According to Boltzmann equation in r2SCAN+U, LiFe<sub>2</sub>AlRh<sub>2</sub>O<sub>8</sub> (space group P4<sub>3</sub>2<sub>1</sub>2, tetragonal) (temperature: 300, grain: 50) has a mean fractional linewidth ⟨Γ/ω⟩ at T = 300 K from the r2SCAN+U phonon Boltzmann equation of 0.86 % and a relative contribution of phonon coherences to the lattice thermal conductivity at 300 K (BTE, r2SCAN+U) of 1.96 %.
According to Boltzmann equation in r2SCAN+U, W<sub>3</sub>Si<sub>2</sub>O<sub>12</sub> (space group C2/c, monoclinic) (temperature: 300) has a mean fractional linewidth ⟨Γ/ω⟩ at T = 300 K from the r2SCAN+U phonon Boltzmann equation of 4.00 % and a relative contribution of phonon coherences to the lattice thermal conductivity at 300 K (BTE, r2SCAN+U) of 36.05 %.